DFT results

compound	space group	theory	remark	result
NiCu	Pmma	DFT-r2SCAN	-	mean Bader basin volume (Ni) 11.0 Å³; mean Bader basin volume (Cu) 10.8 Å³
Sc4C	P-3m1, trigonal	DFT-r2SCAN	-	nearest neighbours (Sc–C) 2.26 Å; nearest neighbours (Sc–Sc) 3.11 Å
SrPt3Se4	Pm-3n, cubic	r2SCAN+rVV10	-	formation energy -0.76 eV/atom
CaAl	I4/mmm, tetragonal	DFT-r2SCAN	-	resistivity times mean free path along worst axis 26.3 ×10⁻¹⁶ Ω m²
Y3Pd12In	P4/mmm, tetragonal	DFT-r2SCAN	-	unscreened plasma energy of free electrons 3.71 eV; least unscreened plasma energy over polarisations 3.19 eV; lowest plasmon 9.41 eV; sunlight absorbed by an opaque piece 47 %; daylight through a 10 nm film 19 %; width of hyperbolic range 0.00 eV
non-crystalline Si25.3Zr8O66.7	-	r2SCAN+rVV10	a learned potential made the glass; the cells have voids	harmonic heat capacity (500 K) 0.801 J/(g K); harmonic heat capacity (600 K) 0.849 J/(g K)
Ru on diamond(110)	-	r2SCAN with HSE06 band edges	this method failed its lab check	electron barrier 4.24 eV; hole barrier 1.06 eV
LiGdSe2	R-3m, rhombohedral	DFT-r2SCAN	-	field gradient Vzz (Li) 0.013 ×10²¹ V/m²; field gradient's asymmetry (Li) 0.00; quadrupole coupling size (Li) 0.012 MHz; highest NQR line (Li) 0.006 MHz; field gradient Vzz (Gd) 1.50 ×10²¹ V/m²; field gradient's asymmetry (Gd) 0.02